DFT results

Tl2HfO3 (P2_1/m), Ni at an interstitial site; the study of a defect in HSE06 (in r2SCAN+rVV10's lattice); donor level below the CBM (HSE06): 0.14 eV; deepest defect transition level measured from the nearer of the VBM and CBM (HSE06): 0.92 eV